DFT results

r²SCAN+rVV10 predicts that C₈H₁₆N₄O₅ [P2₁, no. 4] has a nearest-neighbour H–O distance of 0.98 angstrom, a nearest-neighbour H–N distance of 1.02 angstrom, a nearest-neighbour C–H distance of 1.08 angstrom, a nearest-neighbour C–O distance of 1.23 angstrom, a nearest-neighbour C–N distance of 1.32 angstrom and a C–C nearest-neighbor distance of 1.37 angstrom.